DFT results

Calculations on tetragonal TiCs3OF5 in I4mm with r2SCAN yield a volume of 21.3 Å³/atom.

Calculations on monoclinic TiK2F8 in C2/m with r2SCAN yield a volume of 16.1 Å³/atom.

Calculations on a self-trapped electron in Sr2GaSiP in P21/m with r²SCAN+rVV10 (remark: no self-trapped carrier was found) yield a trapping energy of 0.00 eV.

Calculations on trigonal ScSrLiCl6 in P-31c with r²SCAN+rVV10 yield an energy above hull of 16 meV/atom, a cohesive energy of 4.29 eV/atom and a density of 2.59 g/cm³.